CaLaIn6 (P4/mmm, tetragonal)
functional: r2SCAN
unit cell volume: 211.1 Å³
number of formula units Z: 1

anatase TiO2
functional: GFN1-xTB (tight binding)
unit cell volume: 122.1 Å³
number of atoms in the cell: 12

CoO2 (C2/m, monoclinic)
functional: r2SCAN+U
volume of the unit cell (18 atoms): 160.9 Å³
volume per atom: 8.940 Å³

CdNiO2 (Pmmm)
functional: HSE06
unit-cell volume (4 atoms): 45.14 Å³
volume per atom: 11.29 Å³

cubic BAs
functional: PBE
conventional cell volume (Z = 4): 111.7 Å³

CdHgMg2SSe3 (Cm, monoclinic)
functional: PET-OMAD-S (machine-learned potential)
unit-cell volume: 844.7 Å³
number of formula units Z: 4

MgAuO2 (Cmmm)
functional: r2SCAN
cell volume: 191.5 Å³
number of atoms in the cell: 16

MgRhBi (P42/mnm)
functional: r2SCAN+rVV10
unit cell volume (Z = 4): 248.5 Å³

NaKS (P4/nmm, tetragonal)
functional: r2SCAN
cell volume V: 165.4 Å³
number of formula units Z: 2
volume per atom: 27.56 Å³

Bi2SbSe3 (P-3m1)
functional: r2SCAN+rVV10
volume of the conventional unit cell: 354.7 Å³
number of atoms in the cell: 12
volume per atom: 29.56 Å³

Rb5Au3O2 (Pbam, orthorhombic)
functional: r2SCAN
unit cell volume (20 atoms): 598.8 Å³

Sr2HfTiO6 (I4/m)
functional: PBE
conventional cell volume: 260.0 Å³
number of formula units Z: 2

ordered CdS0.25Se0.5Te0.25 (P-4m2, tetragonal)
functional: HISS+SOC
unit cell volume (8 atoms): 232.1 Å³
volume per atom: 29.01 Å³

beta-SnS (Cmcm, orthorhombic)
functional: PBE
cell volume (8 atoms): 199.0 Å³
volume per atom: 24.87 Å³

Pd9Bi2Te (P4/mmm, tetragonal)
functional: r2SCAN
cell volume: 205.7 Å³
number of atoms in the cell: 12

wurtzite MgSe
functional: LDA
cell volume (Z = 2): 103.7 Å³